Computed values

monoclinic Ca6Al2O in No. 12 | r²SCAN | unit cell volume (Z = 2) 480.8 Å³
ferroelectric LiTaO3 in R3c | SevenNet-0 (machine-learned potential) | cell volume (hexagonal axes) 326.6 Å³ | number of atoms in the cell 30 | volume per atom 10.89 Å³